Computed values

formula & symmetry & case & method & remark & ΔE$_f$ [eV per atom] & experiment \\
\hline
Sc$_2$SnSe$_4$ & Fd-3m, #227 & - & TM & doubtful: it includes the strain energy of another functional's geometry & -1.3 & - \\
CaPt$_4$Ge$_2$ & P4$_2$/mnm, #136 & - & r2SCAN & - & -0.7 & - \\
RbCu2VS4 & Ama2 & - & r2SCAN & - & -1.0 & - \\
C$_9$H$_{16}$O$_4$ & P-1, #2 & - & r2SCAN+rVV10 & - & -0.4 & - \\
CaLa$_3$Ag$_2$ & Pmc2$_1$, #26 & - & r2SCAN & - & -0.2 & - \\
MgZnCdSe$_3$ & P2$_1$, #4 & - & LDA & doubtful: it includes the strain energy of another functional's geometry & -0.8 & - \\
Ca$_2$GeAl & Cmcm, #63 & - & LDA & - & -0.5 & - \\
MgMnF$_6$ & R-3, #148 & - & r2SCAN+U & - & -3.0 & - \\
NiZrF$_7$ & P2$_1$, #4 & - & r2SCAN+U+rVV10 & - & -3.0 & - \\
wadeite-type potassium tetrasilicate & - & - & r2SCAN & - & -2.9 & K2Si4O9 (triclinic, P-1): formation enthalpy -4315.8 kJ/mol (298 K) \\
Cs$_2$Th$_2$Se$_5$ & Cmce, #64 & - & r2SCAN+rVV10 & - & -1.9 & - \\
terbium dodecaboride (TbB$_{12}$) & Fm-3m, #225 & - & r2SCAN & - & -0.3 & - \\
In4Sn3PbTe4 & Pm & - & BEEF-vdW & doubtful: it includes the strain energy of another functional's geometry & -0.1 & - \\
Ba$_4$AsI$_2$Cl & P2/m, #10 & - & r2SCAN+rVV10 & - & -1.8 & - \\
La$_5$Co$_2$Te & I4/mcm, #140 & - & r2SCAN & - & -0.4 & - \\
GdAl$_{0.5}$Ti$_{0.5}$O$_3$ & Pnma, #62 & random substitutional alloy & r2SCAN+U & - & -3.6 & - \\
Sr$_2$GeS$_4$ & Fddd, #70 & - & HSE06 & - & -1.5 & - \\
Ca2Rh4GaGe3 & P-4m2 & - & r2SCAN & - & -0.8 & - \\
LiZrPdGa & F-43m, #216 & - & r2SCAN & - & -0.7 & - \\
Ac$_3$O$_4$Br & P4/mmm, #123 & - & PBEsol & - & -3.2 & - \\
scheelite-type BaMoO4 & I41/a & - & PBE & - & -2.6 & formation enthalpy -373.8 kcal/mol (298 K) \\
V$_8$Ni$_3$Pd & C2/m, #12 & - & PBEsol & - & -0.1 & - \\
Zn3GaO4 & I-42m & - & r2SCAN & - & -1.6 & - \\
BaAu$_2$P$_2$ & I4/mmm, #139 & - & PET-OMAD-S (machine-learned potential) & - & -0.5 & - \\
Sr$_3$NbN$_3$ & Cmcm, #63 & - & WC & doubtful: it includes the strain energy of another functional's geometry & -1.0 & - \\
Ti3PtS8 & P-3m1 & - & vdW-DF2 & - & -1.2 & - \\
ZrIrSn & P-62c, #190 & - & HSE06 & - & -0.9 & - \\
RbScGeS3 & P21/m & - & r2SCAN+rVV10 & - & -1.5 & - \\
Rb$_2$PbP$_2$O$_7$ & C2/c, #15 & - & r2SCAN & - & -2.3 & - \\
KSn(CO$_3$)(PO$_4$) & P2$_1$, #4 & - & r2SCAN & - & -2.0 & - \\
Cu2TeSeS2 & Cmc21 & - & r2SCAN & - & -0.1 & - \\
CuBe$_4$O$_5$ & P-4m2, #115 & - & r2SCAN+U & - & -2.6 & - \\